formula & symmetry & method & result \\
\hline
spinel Lu2MnSe4 & - & r²SCAN & volume of the unit cell (56 atoms) 1490 Å³ \\
HfPdGa & P-62m & r²SCAN & volume of the unit cell (Z = 3) 153.1 Å³; volume per atom 17.01 Å³ \\
SnHf2SiO8 & Immm & GGA-PBEsol & volume of the unit cell 267.5 Å³; number of formula units Z 2; volume per atom 11.14 Å³ \\
baddeleyite (zirconium dioxide) & - & SCAN & volume of the unit cell 141.5 Å³; number of atoms in the cell 12 \\
Tb2O2Te & I4/mmm & GGA-PBEsol & volume of the unit cell (10 atoms) 188.3 Å³ \\
GaBP2 & P-4m2 & SevenNet-0 (machine-learned potential) & volume of the unit cell 62.69 Å³; number of atoms in the cell 4 \\
Mg2Zn2STe3 & Pm & GGA-PBEsol & volume of the unit cell 223.5 Å³; number of atoms in the cell 8; volume per atom 27.94 Å³ \\
In3AlSb4 & P2/m & SCAN+rVV10 & volume of the unit cell (8 atoms) 211.8 Å³ \\
Co2Ni4In2BC & I4/mmm & SOGGA11 & volume of the unit cell 246.6 Å³; number of atoms in the cell 20 \\
trigonal LN & - & r2SCAN-L & volume of the unit cell (hexagonal axes, 30 atoms) 316.2 Å³ \\
CrB-type scandium monosilicide & - & r2SCAN+rVV10+SOC & volume of the unit cell (8 atoms) 143.8 Å³ \\
Cs2AgZn2 & R-3m & r²SCAN & volume of the unit cell (hexagonal axes, 15 atoms) 634.1 Å³; volume per atom 42.27 Å³ \\